Pt7Mn3 in C2/m; r2SCAN meta-GGA; volume of the conventional unit cell 300.5 Å³; number of formula units Z 2
InSc2N3 in Pmmn; GGA-PBEsol; volume of the conventional unit cell (12 atoms) 139.4 Å³; volume per atom 11.62 Å³
BeHgSn2As4 in I-4; GGA-PBEsol; volume of the conventional unit cell 397.4 Å³; number of formula units Z 2
Ca2Ru3O8 in C2/m; MACE-MPA-0 (machine-learned potential); volume of the conventional unit cell (26 atoms) 333.1 Å³
B2 HfNi; mBEEF; volume of the conventional unit cell 30.77 Å³; number of atoms in the cell 2; volume per atom 15.39 Å³
Ba-122 (barium iron arsenide); MACE-MPA-0 (machine-learned potential); volume of the conventional unit cell (Z = 2) 195.7 Å³
stannite Cu2ZnSiTe4 in I-42m; r2SCAN meta-GGA; volume of the conventional unit cell (16 atoms) 425.4 Å³
PdPtCoTe6 in P312; GGA-PBEsol; volume of the conventional unit cell (Z = 1) 209.7 Å³; volume per atom 23.30 Å³